With HSE06, we obtain for Al on Si's site next to a vacancy of N in beta-Si3N4 (P63/m) a transition level above valence band (+2/0) of 0.95 eV, a transition level below conduction band (+2/0) of 4.82 eV, a transition level above valence band (0/-1) of 3.57 eV, a transition level below conduction band (0/-1) of 2.21 eV, a transition level above valence band (-1/-2) of 3.92 eV and a transition level below conduction band (-1/-2) of 1.85 eV.

With r2SCAN+rVV10, we obtain for a randomly mixed alloy of Cu2ZnSi0.667Ge0.333Te4 (I-42m) a mean nearest neighbour distances (Si–Te) of 2.56 Å and a mean nearest neighbour distances (Ge–Te) of 2.63 Å.

With r2SCAN+rVV10, we obtain for Bi10Se3 (R-3m) (remark: metallic, and in good metals electrons carry most of the heat) a bulk over shear modulus of 1.90, a longitudinal sound speed of 2.64 km/s, a transverse sound speed of 1.47 km/s, a mean sound speed of 1.63 km/s, a Debye temperature of 152 K and a minimum lattice thermal conductivity of 0.30 W/(m K).

With r2SCAN+rVV10, we obtain for C9H14F6N3P (P-1) a field gradient Vzz (P) of 0.14 ×10²¹ V/m² and a field gradient's asymmetry (P) of 0.61.

With r2SCAN, we obtain for Ni3Co2As2 (Ibam) a magnetic moment of 0.0 μB/atom.

With r2SCAN, we obtain for La2CuGe (P21/m) a mean Bader charge (La) of 1.23 e, a mean Bader charge (Cu) of -0.94 e and a mean Bader charge (Ge) of -1.51 e.

Calculations on In3Ir2Y3 (P-62m) with r2SCAN yield a permittivity at 633 nm (ε1) of -6.1 and a permittivity at 633 nm (ε2) of 17.

Calculations on KPO3 (P2_1/c) with r2SCAN yield an energy above hull of 0.0 meV/atom, a cohesive energy of 5.00 eV/atom and a density of 2.47 g/cm³. Measurements on KPO3 (phase not stated) find a density of 2.393 g/cm³.